Simulation summary

According to r²SCAN, tetragonal GaPd₅Sb (#123) has an energy above hull of 28 meV/atom, a cohesive energy of 4.19 eV/atom, a states at Fermi level of 0.15 per eV per atom, an unenhanced Sommerfeld coefficient of 2.45 mJ/(mol K²), a density of 10.39 g/cm³ and a formation energy with spin-orbit coupling of -0.486 eV/atom.